Computed values

With GGA-PBEsol, we obtain for BaPbCdO2Cl2 (Cm, monoclinic) a transverse elastic wave velocity in the polycrystal of 1.649 km/s and an elastic Debye temperature θ_D of 195.0 K.
With MACE-MPA-0 (machine-learned potential), we obtain for ordered InAs0.4Sb0.6 (R-3m, rhombohedral) a formation energy from the elements of -0.01 eV atom⁻¹.
Calculations on HfZr2Se6 (P-31m) with r2SCAN+rVV10 yield an EFG tensor eigenvalue V_zz for Hf of -5.83 ×10²¹ V/m², a η_Q(Hf) of 0.00, an abs(C_Q) for Hf of 475 MHz, a frequency of the uppermost Hf NQR line of 102 MHz, an EFG tensor eigenvalue V_zz for Zr of -2.08 ×10²¹ V/m² and a η_Q(Zr) of 0.00.
Calculations on CaRh2PdGa4 (R-3m, rhombohedral) with r²SCAN yield a real part of the relative permittivity at 633 nm of -7.8 and an imaginary dielectric function ε_2(633 nm) of 15.